First-principles data

Task: estimate the r2SCAN meta-GGA result for scandium tellurite (space group P63/m).
Answer: electron density of states mass 3.6 m_e, effective density of conduction states at 300 K 1.7e+20 per cm³, distance to the next conduction band 0.42 eV, hole mass 8.3 m_e, hole density of states mass 16 m_e and effective density of valence states at 300 K 1.6e+21 per cm³